Compound	Space group	System	Functional	Result
orthorhombic LiTbO2	Pnma	temperature: 300 K	DFT (r2SCAN)	single-grain lattice thermal conductivity κl (a axis, 100 nm grain) 3.0 W/m-K; lattice thermal conductivity along the b axis within a single 100 nm grain 5.1 W/m-K; κL along c in a single 100 nm grain 2.5 W/m-K
trigonal ZrNiAuAl	P-3m1	-	DFT (PBEsol)	cell volume per atom 16.2 Å^3/atom